Simulation summary

| compound | symmetry | functional | exfoliation energy [meV/Å²] | exfoliation energy [meV/atom] | exfoliation energy from a better stacking [meV/Å²] | layer step in vacuum level [eV] |
|---|---|---|---|---|---|---|
| ThHSI | R3m | r2SCAN+rVV10 | 17.0 | 61 | 17.5 | 1.04 |